Simulation summary

Within r²SCANh, KCuHf(CN2)3 [P63] is found to have a unit cell volume of 335.5 Å³ and a number of formula units Z of 2.
ordered Sn0.75Ge0.25O2 [Cmmm, orthorhombic] was studied in PET-OMAD-S (machine-learned potential), where its unit cell volume equals 275.0 Å³, its number of atoms in the cell equals 24 and its volume per atom equals 11.46 Å³.
Within r²SCAN+rVV10, SrZnSnSe4 [Ama2, orthorhombic] is found to have a unit cell volume of 782.9 Å³ and a number of formula units Z of 4.
Within r²SCAN+U, Ru-1212 (Sr2GdCu2RuO8) [P4/mmm, tetragonal] is found to have a unit cell volume of 171.2 Å³ and a number of formula units Z of 1.
Within HSE06, monoclinic Rb2KYF6 is found to have a unit cell volume (Z = 2) of 404.4 Å³.
Within r²SCAN+rVV10, Ba4Rh [Cmmm, orthorhombic] is found to have a unit cell volume (10 atoms) of 506.5 Å³ and a volume per atom of 50.65 Å³.
Within r2SCAN, SrPt3Ga6 [P21/m, monoclinic] is found to have a unit cell volume of 382.6 Å³ and a number of formula units Z of 2.
Sr2Pd6BiP [Pmmn] was studied in r2SCAN, where its unit cell volume equals 427.2 Å³ and its number of atoms in the cell equals 20.
Within HSE06, LaLuCu2W4O16 [P1, triclinic] is found to have a unit cell volume (24 atoms) of 312.7 Å³.
TaW2Ru [F-43m] was studied in r2SCAN, where its unit cell volume (16 atoms) equals 252.7 Å³ and its volume per atom equals 15.79 Å³.
MnZnF4 [P21/c, monoclinic] was studied in HSE06 (remark: not the ground state), where its unit cell volume (Z = 2) equals 150.8 Å³ and its volume per atom equals 12.57 Å³.
Within PET-OMAD-S (machine-learned potential), AuCuHgSiS4 [I-4] is found to have a unit cell volume (Z = 2) of 320.2 Å³ and a volume per atom of 20.01 Å³.
ZnInGaSnN4 [Pm, monoclinic] was studied in r2SCAN, where its unit cell volume (8 atoms) equals 107.8 Å³ and its volume per atom equals 13.47 Å³.
Within PBEsol, PbSn4SeTe4 [I4mm, tetragonal] is found to have a unit cell volume (Z = 2) of 613.2 Å³.
Within LAK, Ni5SiAs [P4/mmm, tetragonal] is found to have a unit cell volume (7 atoms) of 84.54 Å³.
LuScInN3 [Imm2, orthorhombic] was studied in PET-MAD-S 1.6+D3(BJ) (machine-learned potential), where its unit cell volume equals 146.9 Å³ and its number of atoms in the cell equals 12.